* pseudowollastonite-type strontium metasilicate, H(i) center: r²SCAN, against HSE06's band edges donor ionisation energy (EC − ED) 2.16 eV, depth ΔE of the deepest defect level from the closer of Ec and Ev 2.16 eV, defect acceptor level above the valence band edge 4.26 eV, E_f(H_i⁺) at the VBM referenced to H2(g) -2.09 eV
* orthorhombic Be3 Te4 Zn1 (Pmn21, No. 31), H(i) center: r²SCAN, against HSE06's band edges donor ionisation energy (EC − ED) 1.91 eV, defect acceptor level above the valence band edge 0.70 eV, depth ΔE of the deepest defect level from the closer of Ec and Ev 0.70 eV, formation energy of H_i⁺ at the VBM 1.50 eV
* monoclinic Cu1 Ge1 P3 Si1 (Cc, No. 9), H(i) center: r²SCAN, against HSE06's band edges donor ionisation energy (EC − ED) 0.18 eV, defect acceptor level above the valence band edge 0.59 eV, depth ΔE of the deepest defect level from the closer of Ec and Ev 0.18 eV, formation energy of H_i⁺ at the VBM 1.19 eV
* tetragonal Al1 Cu2 Ga1 Te4 (I-4, No. 82), H(i) center: r²SCAN, against HSE06's band edges donor ionisation energy (EC − ED) 0.94 eV, defect acceptor level above the valence band edge 0.63 eV, depth ΔE of the deepest defect level from the closer of Ec and Ev 0.63 eV, formation energy of H_i⁺ at the VBM 1.37 eV
* wurtz-stannite Ag2CdSiS4, Zn(i) center: r²SCAN, against HSE06's band edges donor ionisation energy (EC − ED) 1.16 eV, depth ΔE of the deepest defect level from the closer of Ec and Ev 1.05 eV
* orthorhombic As1 Ca1 Li1 (Pnma, No. 62), H(i) center: r²SCAN+rVV10, against HSE06's band edges donor ionisation energy (EC − ED) 1.34 eV, defect acceptor level above the valence band edge 0.46 eV, depth ΔE of the deepest defect level from the closer of Ec and Ev 0.46 eV, formation energy of H_i⁺ at the VBM 1.08 eV
* monoclinic Al2 P4 Sr3 (C2/c, No. 15), Na(Sr) center: r²SCAN, against HSE06's band edges donor ionisation energy (EC − ED) 1.82 eV, depth ΔE of the deepest defect level from the closer of Ec and Ev 0.16 eV, defect acceptor level above the valence band edge 0.16 eV